Calculated properties

According to SevenNet-l3i5+D3(BJ) (machine-learned potential), trigonal YScF₆ (P3̄m1) has a volume of the conventional unit cell of 108.3 Å³ and a number of formula units Z of 1.
At the r2SCAN+rVV10 level, Cu2HgIn2S5 (Cm) shows a volume of the conventional unit cell of 436.4 Å³ and a number of formula units Z of 2.
At the r²SCAN level, tetragonal V₅O₃ (I4/mmm) shows a volume of the conventional unit cell (16 atoms) of 172.5 Å³.
According to MACE-MPA-0+D3(BJ) (machine-learned potential), rhombohedral ordered Al₀.₇₅Ga₀.₂₅Sb₀.₂₅As₀.₇₅ (R3m) has a volume of the conventional unit cell (hexagonal axes) of 577.7 Å³, a number of atoms in the cell of 24 and a volume per atom of 24.07 Å³.
At the r2SCAN+rVV10 level, triclinic C₁₂H₈I₄N₂O₂Ru (P1̄) shows a volume of the conventional unit cell (58 atoms) of 918.7 Å³ and a volume per atom of 15.84 Å³.
According to r²SCAN, Y2ScAg (Imm2) has a volume of the conventional unit cell (Z = 2) of 211.9 Å³ and a volume per atom of 26.49 Å³.
At the r2SCAN+rVV10 level, tetragonal Ba₂TeF₂ (I4/mmm) shows a volume of the conventional unit cell of 263.8 Å³, a number of atoms in the cell of 10 and a volume per atom of 26.38 Å³.
According to r2SCAN+rVV10, triclinic HgAlCl₅ (P1̄) has a volume of the conventional unit cell (Z = 2) of 393.0 Å³ and a volume per atom of 28.07 Å³.
At the PET-MAD-S 1.6+D3(BJ) (machine-learned potential) level, tetragonal Cu₂GaBSe₄ (I4̄) shows a volume of the conventional unit cell (16 atoms) of 303.8 Å³.
At the r2SCAN+rVV10 level, hexagonal RbTi₃Bi₅ (P6/mmm) shows a volume of the conventional unit cell (9 atoms) of 265.7 Å³ and a volume per atom of 29.52 Å³.
According to r²SCAN, tetragonal Mg₄TiPt₅ (P4/mmm) has a volume of the conventional unit cell of 155.5 Å³, a number of formula units Z of 1 and a volume per atom of 15.55 Å³.
At the r2SCAN+D4 level, orthorhombic BaTm₂ZnO₅ (Pnma) shows a volume of the conventional unit cell (Z = 4) of 474.8 Å³.
According to r2SCAN+D4, Mo2TeSe3 (P3m1) has a volume of the conventional unit cell (6 atoms) of 131.7 Å³.
At the PET-OMAD-S (machine-learned potential) level, Be2Si2BiSb3 (C2) shows a volume of the conventional unit cell (16 atoms) of 395.6 Å³ and a volume per atom of 24.73 Å³.
At the PET-OMAD-S (machine-learned potential) level, Al4NPAs2 (P3m1) shows a volume of the conventional unit cell of 151.3 Å³, a number of atoms in the cell of 8 and a volume per atom of 18.91 Å³.
At the r2SCAN+rVV10 level, monoclinic Hg₃TeSe₂ (Cc) shows a volume of the conventional unit cell of 739.4 Å³ and a number of formula units Z of 4.
According to SevenNet-0+D3(BJ) (machine-learned potential), trigonal Ga₃Al₂InN₆ (P31m) has a volume of the conventional unit cell (12 atoms) of 140.3 Å³.
At the PBEsol level, tetragonal SnSi₆C₇ (I4̄m2) shows a volume of the conventional unit cell of 309.0 Å³, a number of atoms in the cell of 28 and a volume per atom of 11.03 Å³.
According to LDA, In4Ge2TeS (I-4) has a volume of the conventional unit cell (16 atoms) of 460.1 Å³ and a volume per atom of 28.76 Å³.
At the r2SCAN+rVV10 level, MnSbSe4 (C2/m) shows a volume of the conventional unit cell of 287.0 Å³ and a number of formula units Z of 2.
According to r²SCAN, rhombohedral Ba₂₄GeNb₁₅O₆₄ (R3m) has a volume of the conventional unit cell (hexagonal axes, Z = 3) of 5416 Å³.
According to HSE06, orthorhombic OsFeP₂ (Pmc2₁) has a volume of the conventional unit cell (Z = 2) of 97.37 Å³.
At the vdW-DF-cx level, alpha-lead(II) oxide shows a volume of the conventional unit cell (Z = 2) of 81.42 Å³.
At the HSE06+D3 level, cubic Ba₁₂Ga₃O₅ (Ia3̄d) shows a volume of the conventional unit cell of 5160 Å³, a number of formula units Z of 8 and a volume per atom of 32.25 Å³.
According to r²SCAN, monoclinic KYMnWO₆ (P2₁) has a volume of the conventional unit cell (Z = 2) of 249.6 Å³.
According to PET-OMat-S (machine-learned potential), SrSc2TiO6 (R32) has a volume of the conventional unit cell (hexagonal axes) of 390.8 Å³ and a number of atoms in the cell of 30.
According to r²SCAN, tetragonal cadmium gallium telluride (P4̄2m) has a volume of the conventional unit cell (7 atoms) of 229.3 Å³ and a volume per atom of 32.76 Å³.
At the r²SCAN level, CuIn5O8 (F-43m) shows a volume of the conventional unit cell (Z = 4) of 750.3 Å³ and a volume per atom of 13.40 Å³.
At the SCAN level, germanium-I shows a volume of the conventional unit cell (8 atoms) of 182.2 Å³.
At the r²SCAN level, tetragonal zinc orthostannate (I4̄2d) shows a volume of the conventional unit cell of 356.2 Å³ and a number of atoms in the cell of 28.
According to revPBE, rhombohedral lanthanum indate (R3̄c) has a volume of the conventional unit cell (hexagonal axes) of 448.7 Å³ and a number of atoms in the cell of 30.
According to r²SCAN, monoclinic MnNi₃Cu (C2) has a volume of the conventional unit cell of 227.0 Å³ and a number of formula units Z of 4.